Simulation summary

Q: What does r2SCAN, with independent particles give for SrBiMn2O6 (I4mm)?
A: The film's extinction coefficient k at 365 nm is 0.32 and the film's refractive index n at 365 nm is 2.81.

Task: estimate the r2SCAN, with independent particles result for LaPtIn (P-62m).
Answer: film's extinction coefficient k at 365 nm 2.33 and film's refractive index n at 365 nm 2.63

Q: What does r2SCAN, with independent particles give for Sc3Ru4In (Im-3m)?
A: The film's extinction coefficient k at 365 nm is 2.62 and the film's refractive index n at 365 nm is 3.48.

Q: What does r2SCAN, with independent particles give for cubic perovskite SrVO3?
A: The film's extinction coefficient k at 365 nm is 0.97 and the film's refractive index n at 365 nm is 2.44.

Task: estimate the r2SCAN, with independent particles result for Sn2Te5 (R-3m).
Answer: film's extinction coefficient k at 365 nm 2.86 and film's refractive index n at 365 nm 0.99

Q: What does r2SCAN, with independent particles give for rock-salt ScSe?
A: The film's extinction coefficient k at 365 nm is 0.47 and the film's refractive index n at 365 nm is 2.24.

Q: What does r2SCAN, with independent particles give for FeCo4Al (P3m1)?
A: The film's extinction coefficient k at 365 nm is 3.02 and the film's refractive index n at 365 nm is 2.18.